SnPdRhHf in F-43m, no. 216 by r²SCAN-L -> volume of the conventional unit cell (Z = 4) 279.0 Å³